Computed values

## Rh(111) bonded to spinel-type MgGa2O4(001)
r2SCAN+rVV10 with HSE06 band edges results
electron barrier: 1.91 eV

## Fm-3m Al(100) on Fm-3m ZrN(100)
r2SCAN+rVV10 results
work of separation: 1.66 J/m²
shortest distance across: 2.12 Å
contact potential: 2.34 eV

## InOCl (Pmmn)
r2SCAN+rVV10 results
vibrational free energy (50 K): 48 meV/atom
vibrational free energy (100 K): 45 meV/atom
vibrational free energy (200 K): 30 meV/atom
vibrational free energy (298 K): 6 meV/atom
vibrational free energy (600 K): -106 meV/atom
vibrational free energy (1000 K): -313 meV/atom

## IrRhZn4Si2 (P-6m2, No. 187)
DFT-PBEsol results
resistivity at 300 K: 13 μΩ cm

## TlAcI (R-3m, No. 166), at a temperature of 600 K
r2SCAN+rVV10 results
median free path (heat carriers): 17 nm
median speed (heat carriers): 1.2 km/s
median lifetime (heat carriers): 13 ps

## Hf3Sn2SSe9 (P3m1, No. 156)
rVV10 results
hole mass (harmonic mean over directions): 0.666 m_e
shear modulus (Hill average): 19.97 GPa
Young's modulus (Hill average): 50.32 GPa
elastic constant C11: 107.8 GPa
elastic constant C12: 25.79 GPa

## InGa3O6 (P-1, No. 2)
DFT-r2SCAN results
formation energy: -2.0 eV per atom

## HfZr2N4 (Cmcm, No. 63)
DFT-r2SCAN results
formation energy: -1.8 eV per atom